Crystal; Space group; System; Functional; Remark; Result
GdCsS2; P63/mmc; -; r2SCAN+rVV10; -; "Gd quadrupolar coupling magnitude 167 MHz; highest NQR transition frequency for Gd 83.7 MHz; electric field gradient (EFG) Vzz at sulfur nuclei -0.069 ×10²¹ V/m²; η of the EFG at S 0.16; S quadrupolar coupling magnitude 0.115 MHz; highest NQR transition frequency for S 0.058 MHz"
Sn2AuAs3; Cc; -; r2SCAN+rVV10; -; volume per atom 27.1 Å³/atom
GaAlCo4Nb2; P4/mmm; P4/mmm ordered phase, 33% dissimilar pairs; r²SCAN; doubtful: a missing or small moment may come from starting with too little spin, or none; energy difference ΔE with respect to the P4/mmm arrangement having 100% dissimilar-atom pairs 224.3 meV per atom
Zr4O; Pm-3m; -; r²SCAN; -; "imaginary part of the interband dielectric function at 3 eV 11; imaginary part of the interband dielectric function at 5 eV 6.7"
rock-salt CaO; Fm-3m; (210) surface, ending in CaO over CaO; r²SCAN; -; "outward relaxation of surface Ca atoms relative to the slab center -0.07 angstrom; outward relaxation of surface O atoms relative to the slab center -0.10 angstrom"
Ga2Tl2Se3Te; R3m; ε_biax = +2.4% in the (0001) plane, all other strains zero; r2SCAN+D3(BJ)-ATM; -; "ΔE vs. the undeformed cell 8.917 meV per atom; mean biaxial stress (tension positive) 1.919 GPa"
Ti3Rh6In2Sn; Immm; -; r²SCAN; -; volume per atom 15.5 Å³/atom
Ca3Ge5; P-62m; -; r²SCAN; -; "mean Bader basin volume V_Bader of Ca 14.7 Å^3; mean Bader basin volume V_Bader of Ge 28.8 Å^3"
ZrSiTe4; Cmc21; at 300 K; r2SCAN+rVV10; -; "median mean free path Λ of thermal energy carriers 50 nm; median speed of heat-carrying phonons 1.7 km s⁻¹; τ_median of heat-conducting phonons 28 ps"
MoTa5; P2/m; -; r²SCAN; -; "per-atom electron population of the occupied Ta(5d) states 4.0; band center ε_5d − EF of occupied Ta states -1.84 eV; per-atom electron population of the occupied Mo(4d) states 5.3; band center ε_4d − EF of occupied Mo states -2.04 eV"
UKS3; Pm-3m; -; HSE06; -; calculated bandgap 1.60 eV
Sc2Ba2O5; P4/mmm; temperature: 1200; PET-MAD, by classical dynamics at 300 K; -; αL(300 K) from MD with a universal MLIP 13.0 ×10⁻⁶ K⁻¹